First-principles data

| Formula | Symmetry | Case | Method | Remark | Result |
|---|---|---|---|---|---|
| monoclinic palladium sulfate | C2/c | self-trapped hole (STH) | r2SCAN | no self-trapped carrier was found | trapping energy E_trap 0.00 eV |
| hexagonal LaPt₂Au₃ | P6/mmm | - | r2SCAN | - | ρλ product along the least favorable axis 34.4 ×10⁻¹⁶ Ω m² |
| orthorhombic CaAcAsH₂ | Cmcm | - | r2SCAN shifted to the HSE06 gap | - | n(0) 2.91; ε∞ 8.48; real refractive index (589 nm) 3.55; long-wavelength refractive-index anisotropy 0.138; Δn at 589 nm 0.231; photon energy hν at the 1 per micron onset of direct absorption 1.49 eV |
| non-crystalline BCN:H (58 at.% B, 8 at.% C, 29 at.% N and 5 at.% H, 2.771 g/cm3) | - | - | r2SCAN+rVV10 | a learned potential made the glass | average B Born effective charge Z* 1.41 e; average C Born effective charge Z* -1.99 e; average H Born effective charge Z* -0.03 e; average N Born effective charge Z* -2.27 e |
| monoclinic BaCrThN₄ | P2₁/m | - | r2SCAN + SOC | - | spin splitting ΔEVB 0.00 meV; spin-splitting coefficient αVB 0.00 eV Å; SOC-induced conduction-band spin splitting 0.00 meV; linear spin-splitting coefficient of the conduction band 0.00 eV Å |
| hexagonal KVI₃ | P6₃/mmc | - | HSE06 | not the ground state; without LO-TO splitting | highest-frequency Γ mode without LO–TO splitting 231 1/cm |
| rhombohedral Li₂WCl₆ | R3̄ | - | r2SCAN+U+rVV10 | - | paramagnetic Curie–Weiss temperature -3.1 K |
| monoclinic NiGeF₄ | C2/c | under 3 GPa pressure | r2SCAN+rVV10 | - | largest on-site spin moment 1.740 μB |